formula, symmetry, system, theory, remark, result
In2O3, P63/mmc, at 6 GPa, LC-ωPBE+SOC, -, lowest ω_opt(Γ) (< 0 if imaginary) 71.69 1/cm
In₅N₄P, R3m, "-2.25% strain along the [0001] axis, no transverse cell relaxation", r²SCAN, -, lowest ω_opt(Γ) (< 0 if imaginary) 36.48 1/cm
AgScTe₂, P4̄2₁m, -, GGA-PBEsol, -, lowest ω_opt(Γ) (< 0 if imaginary) 47.13 1/cm
CdCuLu, P6₃/mmc, -, GGA-PBEsol, -, lowest ω_opt(Γ) (< 0 if imaginary) 71.42 1/cm
TaRbF₆, Fm3̄m, -, r²SCAN, -, lowest ω_opt(Γ) (< 0 if imaginary) 16.62 1/cm; mean clamped-ion dielectric constant 1.656; orientationally averaged refractive index in the long-wavelength limit 1.287; refractive index difference ne − no 0.000
CdCsAs, P4/nmm, -, r²SCAN, -, lowest ω_opt(Γ) (< 0 if imaginary) 51.71 1/cm; average lattice thermal conductivity at 300 K 1.584 W/mK; lattice thermal conductivity κ⊥ (normal to c) at 300 K 2.064 W/mK; directionally averaged lattice thermal conductivity at 300 K without isotope scattering 1.587 W/mK
ZnCd₆Se₇, R3m, -, HSE, -, lowest ω_opt(Γ) (< 0 if imaginary) 20.25 1/cm
AlWMo₂, Fm3̄m, -, GGA-PBEsol, -, lowest ω_opt(Γ) (< 0 if imaginary) 161.1 1/cm; electron mean free path (EMFP) at 300 K 4.341 nm
alpha-SrSiO₃, C2/c, "+1.6% biaxial strain parallel to (100), zero out-of-plane strain", r²SCAN, -, lowest ω_opt(Γ) (< 0 if imaginary) 83.94 1/cm
Sb₂S₂Se, R3̄m, -, optPBE-vdW, -, lowest ω_opt(Γ) (< 0 if imaginary) 52.10 1/cm
NbOClBr₂, C2, "-2.4% strain along the [100] axis, no transverse cell relaxation", r2SCAN+D3(BJ), -, lowest ω_opt(Γ) (< 0 if imaginary) 41.88 1/cm
2H-SnS₂, -, under +1.5% shear between [0001] and [112̄0], LDA, doubtful: it relaxed to a cell whose proportions differ from the given one's by over 8%, lowest ω_opt(Γ) (< 0 if imaginary) 205.4 1/cm
Hg₂BeTe₃, Cmc2₁, -, r²SCAN, -, lowest ω_opt(Γ) (< 0 if imaginary) 22.20 1/cm
Zn₃MgSTe₃, R3m, -, GGA-PBEsol, -, lowest ω_opt(Γ) (< 0 if imaginary) 54.60 1/cm
TaZr₅, P6̄2m, -, EAM (force field), -, lowest ω_opt(Γ) (< 0 if imaginary) 72.97 1/cm
AuRuMo, I4mm, -, GGA-PBEsol, -, lowest ω_opt(Γ) (< 0 if imaginary) 113.5 1/cm
LuAgO, P4/nmm, -, HISS, -, lowest ω_opt(Γ) (< 0 if imaginary) 37.38 1/cm
Rb3SeO4H, P-43m, -, r2SCAN+D4, -, lowest ω_opt(Γ) (< 0 if imaginary) 30.06 1/cm; mean clamped-ion dielectric constant 2.429; orientationally averaged refractive index in the long-wavelength limit 1.558; refractive index difference ne − no 0.000
RbCsTeF₆, P3, -, GGA-PBEsol, -, lowest ω_opt(Γ) (< 0 if imaginary) 39.45 1/cm; mean clamped-ion dielectric constant 2.478; orientationally averaged refractive index in the long-wavelength limit 1.574; refractive index difference ne − no -0.054
GaVHf, P4/nmm, -, PET-OMat-S (machine-learned potential), -, lowest ω_opt(Γ) (< 0 if imaginary) 86.29 1/cm
BaSiF₆, R3̄m, -, HISS, -, lowest ω_opt(Γ) (< 0 if imaginary) 31.83 1/cm
InCo₂Ge₂, P3̄m1, -, PET-OMat-S (machine-learned potential), -, lowest ω_opt(Γ) (< 0 if imaginary) 80.37 1/cm
MgNa2SiSe4, I-42m, -, PET-OMAD-S (machine-learned potential), -, lowest ω_opt(Γ) (< 0 if imaginary) 50.65 1/cm
CoIn2Ni9, P4/mmm, -, MACE-MPA-0 (machine-learned potential), -, lowest ω_opt(Γ) (< 0 if imaginary) 86.59 1/cm